We ran DFT (r2SCAN) on Mn$_3$Cu$_3$Li$_4$Sb$_2$O$_{16}$ (#8) (remark: the magnetic order is undecided) and found that its total magnetic moment per formula unit is 0.00 μB.

We ran r2SCAN+rVV10 on Hf$_5$Te$_4$ (#87) and found that its total magnetic moment per formula unit is 0.00 μB.

We ran DFT (r2SCAN) on Zr$_5$Sc$_2$O$_{13}$ (#2) and found that its total magnetic moment per formula unit is 0.00 μB.

When Y12Ni6Pt (Im-3) is calculated with DFT (r2SCAN), the total magnetic moment per formula unit is 3.91 μB.

We ran DFT (r2SCAN) on orthorhombic Ni$_4$B$_3$ and found that its total magnetic moment per formula unit is 0.00 μB.

When nickelphosphide (trinickel phosphide) is calculated with r2SCAN-L, the total magnetic moment per formula unit is 0.00 μB.

When Mn$_{11}$V$_3$Nb$_4$ (#123) is calculated with DFT (PBEsol) (remark: the magnetic order is undecided), the total magnetic moment per formula unit is 0.59 μB.

We ran WC on IrRu (#221) (remark: another spin order may be lower) and found that its total magnetic moment per formula unit is 1.01 μB.

When Ir$_4$Co$_3$BaO$_{12}$ (#204) is calculated with DFT (r2SCAN) (remark: another spin order may be lower), the total magnetic moment per formula unit is 5.0 μB.

When Fe$_4$ZrSi$_2$ (#136) is calculated with rVV10 (remark: other calculations of this phase find no net moment), the total magnetic moment per formula unit is 2.97 μB.

We ran hybrid DFT (HSE06) on MnF2 (I4/mmm) and found that its total magnetic moment per formula unit is 0.00 μB.

We ran DFT (PBE) on Cu$_3$Mg$_3$EuBa$_2$ (#38) and found that its total magnetic moment per formula unit is 7.30 μB.

We ran DFT (r2SCAN) on Pd$_2$Co$_2$W (#12) and found that its total magnetic moment per formula unit is 0.00 μB.

We ran DFT (r2SCAN) on Pd$_3$V (#194) and found that its total magnetic moment per formula unit is 0.00 μB.

When InSiS (#166) is calculated with r2SCAN+rVV10, the total magnetic moment per formula unit is 0.00 μB.

When MgH$_2$P$_2$O$_5$ (#81) is calculated with DFT (PBE), the total magnetic moment per formula unit is 0.00 μB.

When IrFeMn (#63) is calculated with DFT (r2SCAN), the total magnetic moment per formula unit is 0.00 μB.

When Au$_7$Ru (#139) is calculated with BEEF-vdW, the total magnetic moment per formula unit is 0.00 μB.

We ran DFT (r2SCAN) on Ga2Ge2O7 (C2/c) and found that its total magnetic moment per formula unit is 0.00 μB.

When PrAg5Zn (I-4m2) is calculated with DFT (r2SCAN) (remark: 4f moments left out), the total magnetic moment per formula unit is 0.00 μB.

When CuGe$_2$P$_3$ (#9) is calculated with hybrid DFT (HSE06), the total magnetic moment per formula unit is 0.00 μB.

When Co$_2$Ti$_3$GeC$_3$ (#123) is calculated with DFT (r2SCAN), the total magnetic moment per formula unit is 0.00 μB.

We ran DFT (r2SCAN) on PaNpVO6 (P-31c) and found that its total magnetic moment per formula unit is 5.00 μB.

When Zn$_2$Cu$_5$Ge (#139) is calculated with DFT (r2SCAN), the total magnetic moment per formula unit is 0.00 μB.